{"formula": "Ba2CeGeO6", "sg": "Fm-3m", "xc": "DFT (r2SCAN)", "heat of formation [eV/atom]": -3.0}
{"formula": "SrCa3Co2Ag2N2", "sg": "Fmmm", "xc": "DFT (r2SCAN)", "heat of formation [eV/atom]": -0.5}
{"formula": "Cu2HfBr6", "sg": "R-3", "xc": "r²SCAN+rVV10", "heat of formation [eV/atom]": -1.0}
{"formula": "V5NiPt4", "sg": "P4/mmm", "xc": "DFT (r2SCAN)", "heat of formation [eV/atom]": -0.5}
{"formula": "Ba4CuZn2Si20", "sg": "Ama2", "xc": "DFT (r2SCAN)", "heat of formation [eV/atom]": -0.3}
{"formula": "dicesium plutonyl tetrachloride (Cs2PuO2Cl4)", "sg": "C2/m", "xc": "r²SCAN+rVV10", "heat of formation [eV/atom]": -2.4}
{"formula": "BaSn2Bi", "sg": "P4/mmm", "xc": "r²SCAN+rVV10", "heat of formation [eV/atom]": -0.5}
{"formula": "Ba3UZr2O9", "sg": "P-3m1", "xc": "r²SCAN+U", "heat of formation [eV/atom]": -3.6}
{"formula": "ZnTiMoO6", "sg": "Pbcn", "xc": "r²SCANh", "heat of formation [eV/atom]": -2.4}
{"formula": "Pb2CdSnTe4", "sg": "R3m", "xc": "DFT-PBEsol", "heat of formation [eV/atom]": -0.3}
{"formula": "BaSrCa2Sb2O", "sg": "I4mm", "xc": "SevenNet-0 (machine-learned potential)", "heat of formation [eV/atom]": -1.7}
{"formula": "CsNp(PO4)2", "sg": "P-3", "xc": "r²SCAN+U", "heat of formation [eV/atom]": -2.7}
{"formula": "AgNiFeSnO5", "sg": "Pmn2_1", "xc": "r²SCAN+U", "heat of formation [eV/atom]": -1.4}
{"formula": "Ag9Li", "sg": "Pmmm", "xc": "r²SCAN+SOC", "heat of formation [eV/atom]": 0.0}
{"formula": "Cu2CoI4", "sg": "Fmm2", "xc": "MACE-MPA-0+D3(BJ) (machine-learned potential)", "heat of formation [eV/atom]": -0.3}
{"formula": "Ti6TaNb", "sg": "P2_1/m", "case": "2 + 2 superlattice", "xc": "DFT-PBEsol", "heat of formation [eV/atom]": 0.1}
{"formula": "Ag2B2SeS3", "sg": "C2", "xc": "DFT (r2SCAN)", "heat of formation [eV/atom]": -0.3}
{"formula": "PtPdTe2Se2", "sg": "Pc", "xc": "hybrid DFT (HSE06)", "remark": "doubtful: it includes the strain energy of another functional's geometry", "heat of formation [eV/atom]": -0.3}
{"formula": "AuTeI", "sg": "P2_1/c", "xc": "r²SCAN+D4", "heat of formation [eV/atom]": -0.1}
{"formula": "Ir3Rh3Sn2", "sg": "R-3m", "case": "1 + 1 superlattice", "xc": "DFT (r2SCAN)", "heat of formation [eV/atom]": -0.1}
{"formula": "Mg3Pd2Au4Zn3", "sg": "Imm2", "xc": "SevenNet-0 (machine-learned potential)", "remark": "doubtful: it relaxed to a cell whose proportions differ from the given one's by over 8%", "heat of formation [eV/atom]": -0.5}
{"formula": "ScCoBC", "sg": "Pm", "case": "Pm order with 100% unlike pairs", "xc": "hybrid DFT (HSE06)", "remark": "doubtful: it includes the strain energy of another functional's geometry", "heat of formation [eV/atom]": -0.2}
{"formula": "Tc3P", "sg": "I-42m", "xc": "DFT (r2SCAN)", "heat of formation [eV/atom]": -0.4}
{"formula": "HfTi3Si2", "sg": "P-3m1", "xc": "DFT (LDA)", "remark": "doubtful: it includes the strain energy of another functional's geometry", "heat of formation [eV/atom]": -0.7}